DFT results

1. MgPb3Te2I4 in P-3m1: vdW-DF3-opt2 net magnetization 0.00 μB per atom
2. Rh2LaGe2 in I4/mmm: DFT-PBEsol net magnetization 0.00 μB per atom
3. Bi2AuTm6 in P-62m: DFT (r2SCAN) (remark: 4f moments left out) net magnetization 0.49 μB per atom
4. Ir3VTa2 in P6_3/mmc: DFT (r2SCAN) net magnetization 0.00 μB per atom
5. LiBePO4 in R3: DFT (r2SCAN) net magnetization 0.00 μB per atom
6. Sn5AlAu4 in P3m1: DFT (r2SCAN) net magnetization 0.00 μB per atom
7. LiRbTe in P4/nmm: DFT (r2SCAN) net magnetization 0.00 μB per atom
8. CsNbO2F2 in P31m: r2SCAN+rVV10 net magnetization 0.00 μB per atom